Compound	Symmetry	Case	Theory	Remark	Result
tetragonal VZrCN	P4/nmm	-	DFT-PBEsol	-	lowest zone-center optical phonon frequency (negative if imaginary) 140.9 cm^-1
tetragonal HfPdCuGe2	I-4m2	-	DFT-PBEsol	-	lowest zone-center optical phonon frequency (negative if imaginary) 88.48 cm^-1
Sn3S2Se4	Cm	+1% biaxial strain in the (001) plane	rVV10	-	lowest zone-center optical phonon frequency (negative if imaginary) 47.25 cm^-1
hexagonal WCu2	P6/mmm	-	MACE-MPA-0 (machine-learned potential)	-	lowest zone-center optical phonon frequency (negative if imaginary) 114.4 cm^-1
rhombohedral CaMgSbI	R-3m	-	DFT (LDA)	-	lowest zone-center optical phonon frequency (negative if imaginary) 38.49 cm^-1
Ti6P	P-31m	-	hybrid DFT (HSE06)	-	lowest zone-center optical phonon frequency (negative if imaginary) 80.89 cm^-1
orthorhombic ScSi2	Cmcm	-	DFT (r2SCAN)	-	lowest zone-center optical phonon frequency (negative if imaginary) 158.6 cm^-1
SnHgS2	P3m1	+1.5% uniaxial strain along [11-20], other dimensions held	PET-OMAD-S (machine-learned potential)	doubtful: it relaxed to a cell whose proportions differ from the given one's by over 8%	lowest zone-center optical phonon frequency (negative if imaginary) 17.13 cm^-1
tetragonal Ag2ZnTiS4	I-4	-	DFT-PBEsol	-	lowest zone-center optical phonon frequency (negative if imaginary) 34.84 cm^-1; average ε∞ 9.123; polarization-averaged long-wavelength refractive index 3.020
monoclinic Ca2ZnNAs	P2_1/m	-	DFT-PBEsol	-	lowest zone-center optical phonon frequency (negative if imaginary) 67.44 cm^-1
monoclinic Mg2IrO4	P2/m	-	SevenNet-0 (machine-learned potential)	-	lowest zone-center optical phonon frequency (negative if imaginary) 116.8 cm^-1
tetragonal B2CS	I-42d	-	PET-OMat-S (machine-learned potential)	-	lowest zone-center optical phonon frequency (negative if imaginary) 389.1 cm^-1; mean κ_lat (T = 300 K) 125.7 W/mK; in-plane (⊥ c) lattice thermal conductivity at room temperature 122.0 W/mK; lattice contribution to the c-axis thermal conductivity at room temperature 133.1 W/mK; average κL at room temperature (isotopically pure) 141.4 W/mK
orthorhombic La4PdO8	Cmmm	-	DFT-PBEsol	-	lowest zone-center optical phonon frequency (negative if imaginary) -153.0 cm^-1; average ε∞ 6.238; polarization-averaged long-wavelength refractive index 2.498
monoclinic Li3TaO4	C2/m	ε_biax = -2% in the (001) plane	DFT-PBEsol	-	lowest zone-center optical phonon frequency (negative if imaginary) 124.5 cm^-1; mean κ_lat (T = 300 K) 9.804 W/mK; average κL at room temperature (isotopically pure) 9.844 W/mK
orthorhombic Hf2SnNbO8	Cmm2	-	DFT-PBEsol	-	lowest zone-center optical phonon frequency (negative if imaginary) 93.35 cm^-1
tetragonal VGe2W3	P4/mmm	-	DFT-PBEsol	-	lowest zone-center optical phonon frequency (negative if imaginary) 16.35 cm^-1
rhombohedral Ge5SSe3Te	R3m	under an applied pressure of 6 GPa	DFT-PBEsol	-	lowest zone-center optical phonon frequency (negative if imaginary) 24.16 cm^-1
tetragonal Bi3S3O2	I4/mmm	-	MACE-MPA-0+D3(BJ) (machine-learned potential)	-	lowest zone-center optical phonon frequency (negative if imaginary) 14.15 cm^-1
cubic CaPdAg4	F-43m	ε_biax = -0.5% in the (111) plane	DFT (r2SCAN)	-	lowest zone-center optical phonon frequency (negative if imaginary) 34.09 cm^-1
Pb2CaSnTe4	P2/m	-	PET-OMat-S (machine-learned potential)	-	lowest zone-center optical phonon frequency (negative if imaginary) 11.01 cm^-1
Rb2CaMgF6	Fm-3m	-	DFT (r2SCAN)	-	lowest zone-center optical phonon frequency (negative if imaginary) 86.06 cm^-1; average ε∞ 2.121; polarization-averaged long-wavelength refractive index 1.456; birefringence (ne − no) 0.000
LiSbO2	P21/m	-	MACE-MPA-0+D3(BJ) (machine-learned potential)	doubtful: it relaxed to a cell whose proportions differ from the given one's by over 8%	lowest zone-center optical phonon frequency (negative if imaginary) 113.2 cm^-1
rhombohedral Ge5S2Se2Te	R3m	-	DFT-PBEsol	-	lowest zone-center optical phonon frequency (negative if imaginary) 42.86 cm^-1; mean κ_lat (T = 300 K) 1.262 W/mK; in-plane (⊥ c) lattice thermal conductivity at room temperature 1.407 W/mK; average κL at room temperature (isotopically pure) 1.268 W/mK
orthorhombic NiGe	Pmmn	-	DFT-PBEsol	-	lowest zone-center optical phonon frequency (negative if imaginary) 98.98 cm^-1; electron-phonon coupling strength λ 0.226; electronic mean free path ℓ at room temperature 11.76 nm
monoclinic Ca2PbBr6	C2/m	ε_biax = +1.2% in the (001) plane	HSE06+D3(BJ)	-	lowest zone-center optical phonon frequency (negative if imaginary) 11.80 cm^-1
tetragonal In2AlGaSe4	I-42m	-	WC	-	lowest zone-center optical phonon frequency (negative if imaginary) 28.29 cm^-1
tetragonal MnAl4	I4/m	-	PET-OMat-S (machine-learned potential)	-	lowest zone-center optical phonon frequency (negative if imaginary) 190.1 cm^-1
tetragonal YTiIr2	P4/mmm	-	hybrid DFT (HSE06)	-	lowest zone-center optical phonon frequency (negative if imaginary) 87.21 cm^-1
HgPbSn2Te4	P2/m	-	DFT-PBEsol	-	lowest zone-center optical phonon frequency (negative if imaginary) 23.88 cm^-1
Mg2SnHg3Se3Te3	Cm	on the lattice of Mg2ZnHg3Se3Te3	PET-MAD-S 1.6 (machine-learned potential)	-	lowest zone-center optical phonon frequency (negative if imaginary) 17.87 cm^-1
tetragonal SiBr4	I-42m	under an applied pressure of 4 GPa	DFT (LDA)	-	lowest zone-center optical phonon frequency (negative if imaginary) 74.80 cm^-1
L10 AuCu	P4/mmm	-	HSEsol	-	lowest zone-center optical phonon frequency (negative if imaginary) 144.7 cm^-1